Simulation summary

HSE06 predicts that monoclinic AgGeH₂SI₃ [Cc, #9] has a volume of the conventional unit cell (Z = 4) of 1032 Å³ and a volume per atom of 32.25 Å³.